{"formula": "cadmoindite (CdIn2S4)", "xc": "DFT-HSE06", "HSE06 Fermi surface complexity factor for electrons": 1, "HSE06 electron effective mass along the lightest direction [m_e]": 0.15, "HSE06 electron effective mass along the heaviest direction [m_e]": 0.15, "min[E_CB2(k) − E_CB1(k)] for k near the CBM (HSE06) [eV]": 0.54, "assured HSE06 conduction-band complexity factor": 1, "assured electron DOS mass mde calculated with the HSE06 hybrid functional [m_e]": 0.15}